At the r2SCAN meta-GGA level, LuFe4B in P6/mmm shows a density of 8.89 g/cm³, an energy above competing phases of 34 meV/atom, a cohesive energy of 5.05 eV/atom and a states at Fermi level of 0.36 per eV per atom.
At the r2SCAN meta-GGA level, Ga3InPd4Y2 in P-4m2 (remark: elastically unstable) shows a density of 8.13 g/cm³.